compound & space group & system & theory & remark & result \\
\hline
AgPS₄Zn (110) & Pna2₁ & terminated by S over AgS, from the bulk band edges & HSE06 & - & surface electron affinity 3.84 eV \\
F₆NiSrZn (10-11) & P-31c & terminated by F (out of SrF₂) over Zn, F, F, F and Ni, from the bulk band edges & HSE06 & - & surface electron affinity 2.05 eV \\
O₇V₂Y₂ (010) & P-1 & terminated by O over YO, from the bulk band edges & HSE06 & - & surface electron affinity 2.75 eV \\
PbCuF4 & C2/m & (100) surface, 11.7 Å film & HSE06 & - & surface electron affinity 4.28 eV \\
BiO₆RuSb (10-10) & P-31c & terminated by Sb (out of RuSb) over a half-occupied layer of O, a half-occupied layer of O, Ru (out of RuSb) and Bi₂O₄, from the bulk band edges & HSE06 & - & surface electron affinity 4.54 eV \\
K2Y4Cu4Se9 & C2/m & (001) surface, ending in Se over Y, Se and Cu, from the bulk band edges & HSE06 & - & surface electron affinity 3.43 eV \\
AcCuF6 & R-3m & (11-20) surface, 3.6 Å film & HSE06 & - & surface electron affinity 6.66 eV \\
La₁₁O₂₄Y₅ (001) & C2 & terminated by LaO₂ over Y₂O₂, LaO₂ and LaO₂, from the bulk band edges & r2SCAN & - & surface electron affinity 1.22 eV \\
B₂O₄Zn (010) & C2/c & terminated by 2 O over Zn and 2 B, from the bulk band edges & HSE06 & - & surface electron affinity 2.55 eV \\
AlBiO₃ (11-20) & R3m & terminated by O over BiAlO, from the bulk band edges & HSE06 & - & surface electron affinity 2.99 eV \\
C₆Cs₂FeN₆Rb (10-1) & P2₁/c & terminated by N over C, N and N, from the bulk band edges & HSE06 & - & surface electron affinity 4.87 eV \\
As₄Sr₃ (010) & Fdd2 & terminated by SrAs over SrAs₂, from the bulk band edges & HSE06 & - & surface electron affinity 2.60 eV \\
CrO₄Sn (11-1) & P2₁/c & terminated by O over O and Cr₂Sn₂O₄, from the bulk band edges & HSE06 & - & surface electron affinity 5.37 eV \\
Pt₃S₅Te & Cm & free-standing 2D crystal, 1 layer & r²SCAN+D3(BJ) & doubtful & surface electron affinity 4.22 eV \\
spinel CdFe₂O₄ (311) & - & terminated by a half-occupied layer of O over O, from the bulk band edges & r²SCAN+U & - & surface electron affinity 3.46 eV \\
AlN₅Sc₂Y₂ (110) & C2/m & 12.1 Å film & r²SCAN+rVV10 & - & surface electron affinity 2.16 eV \\
Ca₄GeSe₅ (100) & I4 & terminated by a half-occupied layer of GeSe over CaSe, from the bulk band edges & r²SCAN+rVV10 & - & surface electron affinity 2.54 eV \\
CrMgO₄ (110) & C2/m & terminated by a half-occupied layer of O over a half-occupied layer of O and Cr, from the bulk band edges & HSE06 & - & surface electron affinity 5.60 eV \\
AgInMg₂Se₄ (110) & I-42m & terminated by AgInSe₂ over Mg₂Se₂, from the bulk band edges & HSE06 & - & surface electron affinity 4.29 eV \\
BaGa₂O₃S (010) & Imm2 & terminated by Ba₂S₂ over 2 O, from the bulk band edges & r2SCAN & - & surface electron affinity 2.09 eV \\
Mo₂S₆W & - & free-standing 2D crystal & r2SCAN & - & electron affinity 4.41 eV \\
F₂NpO₂ & - & free-standing 2D crystal, two layers, parallel, O over O & HSE03 & - & electron affinity 6.22 eV \\
As₂LaLi₃ (10-10) & P-3m1 & 18.7 Å film & vdW-DF2 & - & surface electron affinity 3.88 eV \\
GaO₆Sr₂Ta (001) & I4/m & terminated by GaTaO₄ over Sr₂O₂, from the bulk band edges & r2SCAN & - & surface electron affinity 1.87 eV \\
Cu₂S₂Sr (210) & Pnma & terminated by S over S and Sr, from the bulk band edges & HSE06 & - & surface electron affinity 3.09 eV \\
B₂Mn₃O₆ (010) & Pnnm & terminated by O over B, 2 O and 3 Mn, from the bulk band edges & HSE06 & - & surface electron affinity 2.87 eV \\
Hf₃O₈Sr₂ (110) & C2/m & terminated by O over O and Sr, from the bulk band edges & HSE06 & - & surface electron affinity 0.93 eV \\
MgHg2ZnS4 & R3m & (11-20) surface, 8.0 Å film & HISS & - & surface electron affinity 3.98 eV \\
Mg₂S₃Te₂Zn₃ (11-20) & R3m & 6.1 Å film & PBEsol & - & surface electron affinity 3.35 eV \\
Ba₂O₃Sr (103) & Fddd & terminated by Ba2O3Sr over Ba2O3Sr, from the bulk band edges & HSE06 & - & surface electron affinity 0.42 eV \\
scheelite-type CrO₄Sr (001) & - & 9.2 Å film & PBEsol & - & surface electron affinity 4.66 eV \\
Mo₂SeTe₃ & - & free-standing 2D crystal & SCAN & doubtful & electron affinity 3.63 eV \\